Computed values

MnVSe2 (#227) was studied in r²SCAN, where its net magnetic moment μ equals 0.00 μ_B/atom.
BaMn2N2 (P-3m1) was studied in r²SCAN+rVV10, where its net magnetic moment μ equals 0.00 μ_B/atom.
delafossite copper aluminum oxide (#166) was studied in HSE06, where its net magnetic moment μ equals 0.00 μ_B/atom.
LuRu2 (#227) was studied in r²SCAN, where its net magnetic moment μ equals 0.10 μ_B/atom.
Within r²SCAN+rVV10, calcium peroxide (#139) is found to have a net magnetic moment μ of 0.00 μ_B/atom.
CsH4IF4 (I-4) was studied in PBE, where its net magnetic moment μ equals 0.00 μ_B/atom.
barium ditelluride (#140) was studied in rev-vdW-DF2, where its net magnetic moment μ equals 0.00 μ_B/atom.
Within r²SCAN, CsVN2 (Fd-3m) is found to have a net magnetic moment μ of 0.00 μ_B/atom.
KNi4Be2As2 (#123) was studied in PBEsol, where its net magnetic moment μ equals 0.00 μ_B/atom.
AuAl5S8 (#216) was studied in r²SCAN+rVV10, where its net magnetic moment μ equals 0.00 μ_B/atom.
Within r²SCAN, LaReSi (#129) is found to have a net magnetic moment μ of 0.00 μ_B/atom.
Within r²SCAN+rVV10, In2SnTeBr2 (#65) is found to have a net magnetic moment μ of 0.00 μ_B/atom.
BaPrMn2O5 (P4/mmm) was studied in r²SCAN (remark: 4f moments left out), where its net magnetic moment μ equals 0.00 μ_B/atom.
PbSnTeSe (#160) was studied in r²SCAN+rVV10, where its net magnetic moment μ equals 0.00 μ_B/atom.
Within r²SCAN, Li3Mg2ZnN3 (I-4m2) is found to have a net magnetic moment μ of 0.00 μ_B/atom.
Y5Al2Sb (Cmcm) was studied in r²SCAN, where its net magnetic moment μ equals 0.00 μ_B/atom.
Within r²SCAN+rVV10, CuMn4AsTe3 (#17) is found to have a net magnetic moment μ of 0.00 μ_B/atom.
L-Mg2NF was studied in r²SCAN, where its net magnetic moment μ equals 0.00 μ_B/atom.
Within PBE, LiNbB4 (#47) is found to have a net magnetic moment μ of 0.00 μ_B/atom.
Within r²SCAN+U+rVV10, MoCl2 (P-1) is found to have a net magnetic moment μ of 0.00 μ_B/atom.
Cs2LiMnO4 (#36) was studied in r²SCAN+U (remark: the magnetic order is undecided), where its net magnetic moment μ equals 0.00 μ_B/atom.
TaNbO4Cl2 (Pm) was studied in HSE06+D3, where its net magnetic moment μ equals 0.00 μ_B/atom.
Ca2CuZn (#51) was studied in r²SCAN+rVV10, where its net magnetic moment μ equals 0.00 μ_B/atom.
CoCuAl6Te2 (#99) was studied in r²SCAN+rVV10, where its net magnetic moment μ equals 0.00 μ_B/atom.
CoHfF6 (#2) was studied in r²SCAN+U, where its net magnetic moment μ equals 0.38 μ_B/atom.
MgMnWBr7 (#13) was studied in r²SCAN+U+rVV10, where its net magnetic moment μ equals 0.00 μ_B/atom.
Ta3Cr3SiP2 (#189) was studied in r²SCAN, where its net magnetic moment μ equals 0.00 μ_B/atom.
Within r²SCAN, HgPb (#123) is found to have a net magnetic moment μ of 0.00 μ_B/atom.
Within r²SCAN+rVV10, HfTiTe (#12) is found to have a net magnetic moment μ of 0.00 μ_B/atom.
Within r²SCAN+rVV10, radium bromide (#189) is found to have a net magnetic moment μ of 0.00 μ_B/atom.
cobalt digermanide (#64) was studied in PBEsol, where its net magnetic moment μ equals 0.00 μ_B/atom.
Within r²SCAN+rVV10, K3O(N3) (#123) is found to have a net magnetic moment μ of 0.00 μ_B/atom.